Simulation summary

crystal, space group, functional, result
Cs2Pa3UO12, R-3m, r2SCAN meta-GGA, ⟨V_Bader⟩(Cs) 42.5 Å³; ⟨V_Bader⟩(Pa) 15.8 Å³; ⟨V_Bader⟩(U) 14.2 Å³; ⟨V_Bader⟩(O) 17.8 Å³
CsTc3Se4Br2, P21/c, r²SCAN+rVV10, ⟨V_Bader⟩(Cs) 38.4 Å³; ⟨V_Bader⟩(Tc) 13.3 Å³; ⟨V_Bader⟩(Se) 30.0 Å³; ⟨V_Bader⟩(Br) 37.4 Å³
K2AcReN4, I-4, r2SCAN meta-GGA, ⟨V_Bader⟩(K) 21.5 Å³; ⟨V_Bader⟩(Ac) 26.8 Å³; ⟨V_Bader⟩(Re) 13.7 Å³; ⟨V_Bader⟩(N) 20.8 Å³
Hf5Ni2Pt, Ibam, r2SCAN meta-GGA, ⟨V_Bader⟩(Hf) 15.8 Å³; ⟨V_Bader⟩(Ni) 18.8 Å³; ⟨V_Bader⟩(Pt) 28.9 Å³
AgCuAsS4, I-4, r2SCAN meta-GGA, ⟨V_Bader⟩(Ag) 20.8 Å³; ⟨V_Bader⟩(Cu) 13.4 Å³; ⟨V_Bader⟩(As) 14.4 Å³; ⟨V_Bader⟩(S) 27.3 Å³
Ir2ZrAl, I4/mmm, r2SCAN meta-GGA, ⟨V_Bader⟩(Ir) 22.7 Å³; ⟨V_Bader⟩(Zr) 11.4 Å³; ⟨V_Bader⟩(Al) 6.3 Å³
Sc2MgHf, P4/mmm, r2SCAN meta-GGA, ⟨V_Bader⟩(Sc) 16.0 Å³; ⟨V_Bader⟩(Mg) 26.6 Å³; ⟨V_Bader⟩(Hf) 35.2 Å³
Nb6VRu, I4/mmm, r2SCAN meta-GGA, ⟨V_Bader⟩(Nb) 16.8 Å³; ⟨V_Bader⟩(V) 12.8 Å³; ⟨V_Bader⟩(Ru) 20.9 Å³
LiCuZn6, Pmm2, r2SCAN meta-GGA, ⟨V_Bader⟩(Li) 3.2 Å³; ⟨V_Bader⟩(Cu) 13.4 Å³; ⟨V_Bader⟩(Zn) 15.1 Å³
Rb6GaAs3, P21/m, r²SCAN+rVV10, ⟨V_Bader⟩(Rb) 29.3 Å³; ⟨V_Bader⟩(Ga) 21.8 Å³; ⟨V_Bader⟩(As) 46.6 Å³
KNaBa2I6, R3, r²SCAN+rVV10, ⟨V_Bader⟩(K) 22.2 Å³; ⟨V_Bader⟩(Na) 10.4 Å³; ⟨V_Bader⟩(Ba) 30.3 Å³; ⟨V_Bader⟩(I) 60.6 Å³
NaBiSiS4, P21/c, r2SCAN meta-GGA, ⟨V_Bader⟩(Na) 10.7 Å³; ⟨V_Bader⟩(Bi) 22.6 Å³; ⟨V_Bader⟩(Si) 5.5 Å³; ⟨V_Bader⟩(S) 32.9 Å³